Within r²SCAN, La3CoSiS7 [P63] is found to have an energy above hull of 9 meV/atom, a cohesive energy of 5.34 eV/atom and a density of 4.54 g/cm³. Li4RhF7 [F-43m] was studied in r²SCAN, where its energy above hull equals 36 meV/atom, its cohesive energy equals 4.19 eV/atom and its density equals 3.04 g/cm³. Within r²SCAN, the potassium sodium vanadium oxide KNaV2O6 [C2/c] is found to have an energy above hull of 0.0 meV/atom, a cohesive energy of 5.37 eV/atom and a density of 2.91 g/cm³. Within r²SCAN+U, the sodium cerium iodide Na3CeI6 [C2] is found to have an energy above hull of 5 meV/atom and a density of 3.96 g/cm³. RbCuSb2Se4·H2O [Pnma] was studied in r²SCAN, where its energy above hull equals 12 meV/atom, its cohesive energy equals 3.15 eV/atom, its density equals 4.94 g/cm³ and its formation energy with spin-orbit coupling equals -0.661 eV/atom. K2TcF6 (potassium hexafluorotechnetate(IV)) [P4_2/mnm] was studied in r²SCAN, where its energy above hull equals 32 meV/atom, its cohesive energy equals 4.30 eV/atom and its density equals 2.87 g/cm³. Within r²SCAN+U, Cu2FeOCl2 [Cmc2_1] is found to have an energy above hull of 140 meV/atom and a density of 4.42 g/cm³. BaGa2O4 (barium gallate) [C2] was studied in r²SCAN, where its energy above hull equals 129 meV/atom, its cohesive energy equals 5.05 eV/atom and its density equals 4.65 g/cm³. Ba2Mn(AsO4)2 [P-1] was studied in r²SCAN+U, where its energy above hull equals 65 meV/atom and its density equals 4.86 g/cm³. Experiment gives Ca3Fe2Si3O12 (Ia-3d) a density of 3.8 g/cm³ (andradite, listed as specific gravity). andradite (Ca3Fe2Si3O12) was studied in r²SCAN+U, where its energy above hull equals 0.0 meV/atom and its density equals 3.84 g/cm³. CuTe2Cl [P2_1/c] was studied in r²SCAN+rVV10, where its energy above hull equals 0.0 meV/atom, its cohesive energy equals 2.98 eV/atom, its density equals 5.40 g/cm³ and its formation energy with spin-orbit coupling equals -0.370 eV/atom. NaInSeS [I2_12_12_1] was studied in r²SCAN+rVV10, where its energy above hull equals 57 meV/atom, its cohesive energy equals 3.40 eV/atom and its density equals 3.77 g/cm³.